Task: estimate the r²SCAN+rVV10 with HSE06 band edges result for R3m MoS2(0001) on Cmc21 Mg2PN3(100).
Answer: hole barrier from MoS2 into Mg2PN3 -0.46 eV and electron barrier from Mg2PN3 into MoS2 -4.20 eV

Q: What does r²SCAN+rVV10 with HSE06 band edges give for cubic CdSe (100) on a fluorite-type HgF2 (100) substrate?
A: The hole barrier from CdSe into HgF2 is 2.18 eV and the electron barrier from HgF2 into CdSe is 1.09 eV.

Q: What does r²SCAN+rVV10 with HSE06 band edges give for tetragonal BaTiO3 (110) on a monoclinic AlGa3N4 (010) [wurtzite (11-20)] substrate?
A: The hole barrier from BaTiO3 into AlGa3N4 is -2.00 eV and the electron barrier from AlGa3N4 into BaTiO3 is -2.45 eV.

Q: What does r²SCAN+rVV10 with HSE06 band edges give for P-3m1 Hf2N2S(0001) on R-3m NaInSe2(01-12)?
A: The hole barrier from Hf2N2S into NaInSe2 is 0.846 eV and the electron barrier from NaInSe2 into Hf2N2S is 0.814 eV.

Q: What does r²SCAN+rVV10 with HSE06 band edges give for cubic InSb (111)A on a cubic HfO2 (111) substrate?
A: The hole barrier from InSb into HfO2 is 4.19 eV and the electron barrier from HfO2 into InSb is -1.16 eV.

Task: estimate the r²SCAN+rVV10 with HSE06 band edges result for orthorhombic YF3 (111) on a rhombohedral KTbS2 (10-11) substrate (remark: 4f levels left out).
Answer: hole barrier from YF3 into KTbS2 -4.90 eV and electron barrier from KTbS2 into YF3 2.27 eV

Q: What does r²SCAN+rVV10 with HSE06 band edges give for trigonal BaZnO2 (01-12) on a tetragonal BaTiO3 (110) substrate?
A: The hole barrier from BaZnO2 into BaTiO3 is 0.20 eV and the electron barrier from BaTiO3 into BaZnO2 is 0.89 eV.

Task: estimate the r²SCAN+rVV10 with HSE06 band edges result for P-3m1 SrZn2As2(10-11) on Fm-3m MgO(100).
Answer: hole barrier from SrZn2As2 into MgO 3.18 eV and electron barrier from MgO into SrZn2As2 -2.43 eV